{"compound": "CdHfF6", "space_group": "Fm-3m", "method": "HSE06", "cell volume (32 atoms) [Å³]": 607.4}
{"compound": "C15H22O3", "space_group": "P1", "method": "r²SCAN+rVV10", "cell volume [Å³]": 328.4, "number of formula units Z": 1}